r²SCAN+rVV10 predicts that a NbAs2(001) (C2/m)/CaO2H2(0001) (P-3m1) junction, coincidence cell 2 has a minimum atom–atom distance between film and substrate of 2.22 Å and a dipole potential step across the interface of 2.91 eV.

r²SCAN+rVV10 predicts that a Ru(0001) (P6_3/mmc)/PbO(100) (Pbcm) junction has a minimum atom–atom distance between film and substrate of 2.72 Å and a dipole potential step across the interface of 1.88 eV.